AM05 run on Zr5NbN6 (P-6m2) finished: volume of the unit cell (Z = 1) = 138.6 Å³
PBE+D3(BJ) run on ordered ZnGa0.5Al1.5O4 (R-3m, rhombohedral) finished: conventional cell volume (hexagonal axes) = 415.1 Å³, number of atoms in the cell = 42, volume per atom = 9.882 Å³
AM05 run on B6 P1 (R-3m, rhombohedral) finished: cell volume (hexagonal axes, 42 atoms) = 363.7 Å³
DFT (LDA) run on VSi (Fm-3m) finished: unit-cell volume (Z = 4) = 110.0 Å³, volume per atom = 13.75 Å³